With PET-OMat-S (machine-learned potential), we obtain for MnBO3 [R-3c] a volume of the unit cell (hexagonal axes) of 281.7 Å³ and a number of formula units Z of 6. Calculations on monoclinic S3Se3Sn4 [No. 10] with optPBE-vdW yield a unit cell volume of 259.5 Å³ and a number of formula units Z of 1. With PBEsol, we obtain for Te3MoO12 [P4/mmm] a cell volume of 216.4 Å³ and a number of formula units Z of 1. Calculations on Pt7In [Fm-3m] with r2SCAN yield a unit cell volume of 503.0 Å³ and a number of formula units Z of 4.